Crystal, Symmetry, Theory, Result
monoclinic AuH2KSe2, "C2, No. 5", r2SCAN+rVV10, unit-cell volume (12 atoms) 280.4 Å³
HgC4N2H14Br4, P21/c, r2SCAN+D4, cell volume V 608.5 Å³; number of formula units Z 2
orthorhombic Mo2Si6W, "C222, No. 21", r2SCAN, cell volume (Z = 2) 239.6 Å³
monoclinic Nb2O6Ti, "C2/c, No. 15", MACE-MPA-0 (machine-learned potential), unit cell volume 411.5 Å³; number of atoms in the cell 36
monoclinic Au2Co2Se5, "Pm, No. 6", r2SCAN+rVV10, unit cell volume (Z = 8) 1347 Å³
hexagonal BaFeO3, "P6_3/mmc, No. 194", r2SCAN, unit cell volume 257.4 Å³; number of atoms in the cell 20; volume per atom 12.87 Å³
monoclinic H2NaO2Rb, "Pm, No. 6", PBE, unit cell volume (6 atoms) 103.2 Å³
tetragonal Fe2IrLiO8Rh2, "P4_32_12, No. 96", r2SCAN+U, cell volume (Z = 4) 600.3 Å³; volume per atom 10.72 Å³